formula  symmetry  case  method  remark  result
hexagonal rubidium barium antimonide (RbBaSb)  P6$_{3}$/mmc  -  r²SCAN  -  G$_{H}$ 9.17 GPa; VRH Young's modulus 24.08 GPa; stiffness matrix element C11 41.55 GPa; stiffness matrix element C12 32.50 GPa; stiffness matrix element C13 5.26 GPa
C8H6N2O2Se4  P-1  +1.6% biaxial strain in the (100) plane, other dimensions held  mTASK  -  direction-averaged hole mass m$_{h}$ (harmonic mean) 0.685 m_0
tetragonal lanthanum copper gallium germanide (LaCu$_{2}$GaGe)  P4/nmm  (1 0 0) slab, 4.2 Å thick film  r2SCAN+SOC  -  E$_{vac}$ − E$_{F}$ 3.89 eV
monoclinic potassium mercury fluoride (KHg$_{2}$F$_{8}$)  C2/m  -  HSE06  -  theoretical minimum direct band gap 0.22 eV; theoretical band gap including spin-orbit coupling 0.19 eV
orthorhombic ordered MgTe$_{0.75}$S$_{0.25}$  Pmn2$_{1}$  -  r2SCAN+rVV10  -  isochoric specific heat capacity (298 K) 0.360 J/g·K
MgHgTe2  P-4m2  -  r2SCAN and r2SCAN+rVV10  signs depend on the cell's orientation  lattice-mediated part of the Pockels coefficient r$_{51}$ 6.18 pm/V; lattice-mediated part of the Pockels coefficient r$_{13}$ 1.79 pm/V
orthorhombic scandium nickel silicide (Sc$_{5}$Ni$_{4}$Si$_{6}$)  Immm  -  r²SCAN  -  plasma energy 1.96 eV; RMS Fermi velocity 2.86 ×10⁵ m/s; ρ·λ 41.6 ×10⁻¹⁶ Ω m²; min. plasma freq. 1.28 eV; highest plasma frequency ω$_{p}$ in any direction 2.65 eV; product of resistivity and electron mean free path along the most favourable axis 25.1 ×10⁻¹⁶ Ω m²
tetragonal Sc-Hf-Ir compound ScHf$_{2}$Ir$_{3}$  P4/mmm  -  r²SCAN  -  abs. cross section per particle volume (small sphere in water, 400–700 nm) 15 μm²/μm³; abs. cross section per particle volume (small sphere in water, 700–1350 nm) 5.5 μm²/μm³
Mo-Ru-Ni compound MoRuNi  -  (010) thin film, about 8 Å thick, orientation given in the ordered crystal's axes, with copper in place of the outermost nickel  HISS  -  average DOS within approximately ±0.2 eV of the Fermi level 0.439 states/eV per atom
monoclinic magnesium cobalt fluoride (MgCoF$_{6}$)  C2/m  without spin polarization  r2SCAN+U  -  enthalpy of formation -2.43 eV per atom
La2Si3O9  P-1  -  r2SCAN+rVV10  -  density ρ 4.04 g/cm³; energy relative to competing phases 156 meV per atom; cohesion energy 6.73 eV per atom
cubic trivanadium silicide(1 1 0)  -  outermost layer a half-occupied layer of V, subsurface V and Si  r²SCAN  -  direction-averaged surface stress (tensile positive) 0.1 N/m